## Ba2Pt6AlGe (barium platinum aluminum germanide) (space group C2/m)
r²SCAN results
states at the Fermi level: 0.34 per eV per atom

## Pt3Se4 (space group R-3m)
r²SCAN+rVV10 results
states at the Fermi level: 0.31 per eV per atom